Calculated properties

According to r2SCAN, Zn4SSe3 (Pmc21) has an energy of formation of -0.87 eV/atom. According to r2SCAN+rVV10, Ba2CaBi2 (Ibam) has a nearest neighbours (Ca–Bi) of 3.15 Å and a nearest neighbours (Ba–Bi) of 3.50 Å. At the r2SCAN level, KNaReH9 (Pnma) shows an elastic constant (C44) of 16.3 GPa, an elastic constant (C55) of 12.6 GPa and an elastic constant (C66) of 15.1 GPa. At the r2SCAN level, TaCoZn2 (P4mm) shows an energy of formation of -0.06 eV/atom. According to r2SCAN+rVV10, La2AsN (P2/c) has an elastic constant (C11) of 99.2 GPa, an elastic constant (C12) of 18.6 GPa, an elastic constant (C13) of 25.3 GPa, an elastic constant (C22) of 105 GPa, an elastic constant (C23) of 24.0 GPa and an elastic constant (C33) of 153 GPa. At the SCAN+rVV10 level, Y2SiTe (I41/amd) shows a density of states within about 0.2 eV of the Fermi level of 0.135 states/eV per atom. At the PET-OMat-S (machine-learned potential) level, HfZrN (P3m1) shows a lowest optical phonon at the zone centre (negative if imaginary) of 126.2 cm⁻¹. According to r2SCAN+rVV10, NaEu2Se3 (Immm) has a site moments (Eu) of 6.53 μB. At the r2SCAN level, Ti2CoPt2CuZn2 (P-4m2) shows a nearest neighbours (Ti–Co) of 2.61 Å, a nearest neighbours (Ti–Pt) of 2.61 Å, a nearest neighbours (Cu–Zn) of 2.63 Å and a nearest neighbours (Pt–Zn) of 2.63 Å. According to r2SCAN, Y3Au4Zn4 (Immm) has a colour CIELAB (L*) of 83, a colour CIELAB (a*) of 1, a colour CIELAB (b*) of 12 and a colour CIELAB (C*) of 12. At the r2SCAN+rVV10 level, amorphous germanium titanium oxide (Ti/(Ge+Ti) = 0.32) (remark: a learned potential made the glass) shows a density of 3.75 g/cm³. According to r2SCAN, Al7BN8 (Cm) has an energy above hull of 136 meV/atom, a cohesive energy of 5.82 eV/atom and a density of 3.30 g/cm³. According to r2SCAN, CrCu3Si8P12 (P1) has a shear modulus of 56 GPa and a Young's modulus of 142 GPa. According to r2SCAN, LiMnAu2 (Fm-3m) (↑↑ spin arrangement) has a volume of 16.0 Å³/atom. At the r2SCAN level, KV2O4(IO3)3 (Ima2) shows an electron mass (along a) of 2.1 m_e, an electron mass (along b) of 5.3 m_e and an electron mass (along c) of 8.7 m_e. At the r2SCAN level, Ba2FeLi (R3m) (remark: not the ground state) shows a net moment of 0.67 μB/atom. According to r2SCAN+U, TlSrCeCl6 (P-31c) has a distance to the next valence band of its spin of 0.00 eV and a distance to the valence top of the other spin of 1.39 eV. At the r2SCAN+rVV10 level, Th5Sn4 (P63/mcm) shows a shear modulus of 47 GPa and a Young's modulus of 119 GPa. At the r2SCAN level, MgIn2GeN4 (Pm) shows a volume of 13.8 Å³/atom. At the PET-OMAD-S (machine-learned potential) level, LaGaSi (I41md) shows a lowest optical phonon at the zone centre (negative if imaginary) of 70.68 cm⁻¹. According to r2SCAN, Lu2Cu2O2SeS (P4mm) has a volume of 15.2 Å³/atom. At the HSE06 level, Ti5S8 (C2/m) shows an electron mass in the lightest direction of 0.49 m_e, an electron mass in the heaviest direction of 3.9 m_e, an electron density of states mass of 1.4 m_e, an effective density of conduction states at 300 K of 4e+19 per cm³, a hole mass of 0.58 m_e and a hole mass in the lightest direction of 0.42 m_e. At the r2SCAN+rVV10 level, SrLaAgS3 (Cmcm) shows an energy above hull of 44 meV/atom, a cohesive energy of 4.99 eV/atom and a density of 4.85 g/cm³. According to r2SCAN, ZrNbGe2Sb2 (P4mm) has a computed band gap of 0.00 eV.